Simulation summary

r²SCAN+U run on 2H-BaNiO3 in P63/mmc, (10-10) surface, ending in Ba over O, from the bulk band edges finished: conduction band minimum below the vacuum level = 2.41 eV
HSE06 run on Sr4As2O in I4/mmm, (103) slab, outermost layer a half-occupied layer of Sr, subsurface As, from the bulk band edges finished: conduction band minimum below the vacuum level = 0.28 eV